crystal & space group & system & method & remark & result \\
\hline
monoclinic Rb$_{2}$Li$_{2}$PaTe$_{4}$ & C2/m & - & r²SCAN+rVV10 & - & Rb 4p PDOS per atom integrated over occupied states 6.0; VBM-referenced center of mass of the occupied Rb 4p partial DOS -11.80 eV; Pa 6d PDOS per atom integrated over occupied states 2.5; Pa 5f PDOS per atom integrated over occupied states 1.8; VBM-referenced center of mass of the occupied Pa 5f partial DOS -0.69 eV; Te 5s PDOS per atom integrated over occupied states 1.7 \\
half-Heusler NbCoGe & - & - & r2SCAN meta-GGA & - & V/N 15.2 Å3/atom \\
trigonal IrCu$_{4}$Ag & P3m1 & +2% uniaxial strain along [11-20] & r2SCAN meta-GGA & - & strain energy E$_{s}$ 1.947 meV atom⁻¹; longitudinal stress in uniaxial tension (+) or compression (−) 2.555 GPa \\
monoclinic Al$_{8}$C$_{2}$S$_{7}$O & Cm & +1.5% biaxial strain in the (010) plane & DFT (PBEsol) & - & theoretical minimum direct band gap 1.889 eV \\
Sr4Cu & Pm-3m & - & r2SCAN meta-GGA & - & Cu atomic magnetic moment μ(Cu) -0.04 μB \\
Mn3O4 & Pbcm & - & r²SCAN+U and HSE06 & - & max. polar LO freq. 706 1/cm \\
a-Sn–Zn–Si–O (13.9 at.% Sn, 12.8 at.% Zn, 10.9 at.% Si and 62.4 at.% O) & - & - & r²SCAN+rVV10 & a learned potential made the glass & mass density 4.914 g/cm³; Young's modulus 92.494 GPa; average cation coordination number 4.722; average distance between bonded atoms 1.926 Å; energy of formation -2.072 eV/atom \\
a-Al$_{2}$O$_{3}$ & - & Si-on-O substitution (Si$_{O}$), mean over sites & HSE06 hybrid DFT & this method missed its lab check; a learned potential made the glass; only 2 of 6 sites gave a value & vertical (Franck–Condon) 0 → -1 transition level above the VBM 6.30 eV; unrelaxed charge transition level, energy below E$_{CBM}$, 0 → -1 in the 0 geometry -0.86 eV \\
tetragonal Rb$_{2}$TaSBr$_{5}$ & I4mm & - & HSE06 hybrid DFT & - & theoretical direct gap E$_{g}$^dir 2.69 eV; theoretical band-gap energy (incl. SOC) 2.60 eV; theoretical spin-orbit-corrected direct band-gap energy 2.60 eV \\
hexagonal Hf$_{3}$Zr$_{3}$PtBi$_{2}$ & P$\bar{6}$2m & - & r2SCAN meta-GGA & - & ε′(633 nm) 0.74; imaginary dielectric function ε$_{2}$(633 nm) 22 \\
Na8Si7O18 & R-3m & - & r2SCAN meta-GGA & has imaginary modes & min. phonon freq. (imag. as negative) -68 1/cm; max. phonon frequency 1181 1/cm; zone-center wavenumber ν$_{LO}$ of the highest longitudinal mode 1181 1/cm \\
Si(001)–V$_{3}$Si interface, with segregated Se & - & - & r²SCAN with HSE06 band edges & this method failed its lab check & φ$_{Bn}$ 0.43 eV; φ$_{Bp}$ 0.69 eV \\
tetragonal Cr$_{5}$B$_{3}$(001) on a tetragonal Bi$_{2}$OS$_{2}$(001) substrate & - & - & r²SCAN+rVV10 & - & shortest interatomic distance across the interface 2.34 Å \\
YZn4Ga3 & P4/mmm & - & r2SCAN meta-GGA & - & small-sphere absorption in water over the 400–700 nm range 11 μm²/μm³; small-sphere absorption in water over the 700–1350 nm range 6.4 μm²/μm³ \\
tetragonal Rb$_{5}$LiO$_{2}$Te & P4/mmm & missing Te atom (v$_{Te}$) & DD-RSH-CAM & further charges may be stable & (+1/+2) level relative to the valence band maximum 1.92 eV; (+1/+2) level's depth below the conduction band minimum 1.68 eV; (0/+1) level relative to the valence band maximum 2.82 eV; (0/+1) level's depth below the conduction band minimum 0.79 eV \\
trigonal SnTi$_{2}$S$_{2}$Se$_{4}$ & P3m1 & - & r²SCAN+rVV10 & - & ρ 4.850 g/cm³; nearest-neighbor distance averaged over all atoms 2.549 Å; a-axis length 3.602 Å; cell length c 18.12 Å; mean bond length between the Ti site and its 6 nearest neighbours 2.541 Å \\
monoclinic SrP$_{2}$O$_{6}$ & P2$_{1}$/c & - & r2SCAN meta-GGA & - & wavenumber ν̃ of the most intense IR line 863 1/cm; intensity of the strongest infrared line 1058 km/mol; ΣI_IR 5578 km/mol; max. polar LO freq. 1355 1/cm \\
orthorhombic BiCuSCl$_{2}$ & Cmcm & - & HSE06 + spin-orbit coupling & - & intrinsic carrier concentration at 600 K 1.1e+15 cm^-3; intrinsic carrier concentration at 900 K 1.3e+17 cm^-3 \\
orthorhombic BaTa$_{2}$O$_{6}$ & Pbam & - & HSE06, of the electrons alone, at long wavelengths & - & birefringence Δn 0.153; refractive index 2.057 \\
tetragonal MnIr$_{2}$Al$_{3}$ & P4/mmm & -3.6% biaxial strain in the (110) plane & r2SCAN meta-GGA & doubtful & strain energy E$_{s}$ 39.92 meV atom⁻¹; average in-plane stress (σ$_{xx}$ + σ$_{yy}$)/2 (tensile > 0) -13.47 GPa \\
tetragonal Ba$_{2}$Al$_{7}$Ge & P$\bar{4}$m2 & - & r2SCAN meta-GGA & - & heat of formation -0.29 eV/atom \\
cubic HfRhNi$_{4}$ & F$\bar{4}$3m & Au-on-Rh substitution (Au$_{Rh}$), 1 in 4 & HSE06 hybrid DFT & - & near-Fermi-level density of states (DOS, window half-width ≈ 0.4 eV) 0.583 states/eV per atom \\
rhombohedral Al$_{6}$C$_{3}$N$_{2}$ & R$\bar{3}$m & - & r²SCAN + spin-orbit coupling & The undoped crystal's own electrons and holes change the coefficient by 10 μV/K or more up to 10²⁰ per cm³ at 300 K, up to 10²¹ at 600 K and up to 10²¹ at 900 K, and the second set's often at heavier doping and lower temperature too. Those values, of which some even have their sign reversed, hang on the gap, and on giving electrons and holes the same relaxation time. r2SCAN can close a real gap. HSE06 gives these bands a gap of 0.40 eV & intrinsic carrier concentration at 300 K 7.9e+19 cm^-3; intrinsic carrier concentration at 600 K 1.7e+20 cm^-3; intrinsic carrier concentration at 900 K 2.5e+20 cm^-3 \\
orthorhombic SrPd$_{2}$B$_{2}$ & Fddd & - & DFT (PBEsol) & - & theoretical electronic band gap 0.00 eV \\
SnSiC4N8 & P-43m & - & B3PW91 & - & E$_{onset}$ (α = 10 μm⁻¹) 6.540 eV; optical reflectivity at a wavelength of 589 nm 4.399 %; real refractive index (589 nm) 1.531; extinction coefficient k at 589 nm 0.000; real refractive index (193 nm) 2.297; extinction coefficient k at 193 nm 0.029 \\
BaCuGaP2 & P21/c & - & r2SCAN meta-GGA & - & theoretical direct gap E$_{g}$^dir 0.35 eV \\
orthorhombic NaCuZrS$_{3}$ & Cmcm & Al-on-Zr substitution (Al$_{Zr}$) & r²SCAN with HSE06 band edges & - & (−1/0) level relative to the valence band maximum 0.01 eV; (−1/0) level's depth below the conduction band minimum 1.40 eV \\
(001)-oriented monoclinic K$_{3}$FeO$_{3}$ surface & C2/m & terminated by half a plane of K over K & r²SCAN+U & The ionisation energy lies outside the usual range, so it may be wrong & surface relaxation Δz of the outer K atoms (relative to the slab center, outward positive) -0.40 Å \\
triclinic CdHg$_{2}$Zn$_{2}$Te$_{5}$ & P1 & Al-on-Zn substitution (Al$_{Zn}$) (site 2 of 2), 1 in 6 & TM & - & theoretical widest gap in the density of states around E$_{F}$ 0.251 eV; theoretical gap between the highest occupied and lowest unoccupied levels 0.000 eV \\
tau-boride U$_{2}$Co$_{21}$B$_{6}$ & - & - & r2SCAN meta-GGA & - & DOS at the Fermi level (SOC included) 0.86 per eV per atom \\
trigonal Zr$_{2}$Ni$_{4}$InAl & P$\bar{3}$m1 & - & r2SCAN meta-GGA & - & wavelength of the reflectance dip 660 nm; minimum reflectance of the dip 39 % \\
tetragonal Al$_{2}$MoO$_{6}$ & P4$_{2}$/mnm & - & r2SCAN meta-GGA & - & hole effective mass m$_{h}$* in the (001) plane 1.5 m0; m$_{h}$* (∥ c) 2.3 m0 \\